First-principles data

Task: estimate the rev-vdW-DF2 result for W2S3Se [P21/m].
Answer: volume of the unit cell 224.3 Å³ and number of formula units Z 2

Task: estimate the DFT (PBE) result for AlSb [Cmcm].
Answer: volume of the unit cell (Z = 4) 192.4 Å³ and volume per atom 24.05 Å³

Q: What does DFT (r2SCAN) give for ZrTi₂Ga₅ [I4/mmm]?
A: The volume of the unit cell is 259.7 Å³, the number of formula units Z is 2 and the volume per atom is 16.23 Å³.

Q: What does PET-OMat-S (machine-learned potential) give for SnSiO4 [F-43m]?
A: The volume of the unit cell is 545.9 Å³ and the number of formula units Z is 4.